DFT results

Within HSE06, the (10-10) surface of LiTaO2 [P63/mmc] (ending in Ta (out of TaO2) over 2 O (out of TaO2) and 2 Li, from the bulk band edges) is found to have a VBM depth below vacuum of 4.19 eV. Within r²SCAN+rVV10, a (102)-oriented Cd2TeS surface [I-42d, tetragonal] (terminated by Cd over Cd2Te2S2, from the bulk band edges) is found to have a VBM depth below vacuum of 5.78 eV. Within r²SCAN+rVV10, the (100) surface of sulvanite Cu3NbTe4 [P-43m] (ending in half a plane of Cu over 2 Te, from the bulk band edges) is found to have a VBM depth below vacuum of 4.54 eV. The (010) surface of BiVO4 [Pbcn] was studied in r²SCAN+rVV10, where its VBM depth below vacuum equals 7.66 eV. a (010)-oriented Zn2HgCdTe4 surface [Cm, monoclinic] (4.4 Å film) was studied in PBEsol+D3(BJ), where its VBM depth below vacuum equals 5.59 eV. Within r2SCAN, a (10-10)-oriented Zn4MgSe5 surface [P3m1, trigonal] (terminated by Mg2Zn3Se5 over Zn5Se5, from the bulk band edges) is found to have a VBM depth below vacuum of 5.84 eV. Within r²SCAN+rVV10, a (100)-oriented SnHgAg2Se2S2 surface [C2, monoclinic] is found to have a VBM depth below vacuum of 5.39 eV. Within r2SCAN, a (001)-oriented PtCuBiS3 surface [P212121, orthorhombic] (terminated by Cu over 2 S, from the bulk band edges) is found to have a VBM depth below vacuum of 5.04 eV. Within PBEsol, a (010)-oriented NaSO2Br surface [P21/m, monoclinic] (8.2 Å film) is found to have a VBM depth below vacuum of 6.49 eV. Within HSE06, a (010)-oriented AlHg2KS4 surface [I222, orthorhombic] (11.2 Å film) is found to have a VBM depth below vacuum of 6.87 eV. The (10-10) surface of Hf2(CN2)N2 [P-3m1] (ending in half a plane of CN2 over HfN, from the bulk band edges) was studied in HSE06, where its VBM depth below vacuum equals 5.71 eV. a (110)-oriented SrBa2BN3 surface [P4/mmm, tetragonal] (terminated by SrBa2BN3 over SrBa2BN3, from the bulk band edges) was studied in HSE06, where its VBM depth below vacuum equals 2.66 eV.